Calculated properties

PBEsol, quasi-harmonic to first order predicts that Pr3Mg2Au3Pb (No. 38) has a DFT-PBEsol average linear TEC in the range 300–1000 K of 14.9 ×10⁻⁶ K⁻¹, an αL (directional mean, 300 K, PBEsol) of 14.5 ×10⁻⁶ K⁻¹, a PBEsol Grüneisen parameter γ at 300 K of 1.85 and an αV BT (300 K, PBEsol) of 3.11 MPa/K.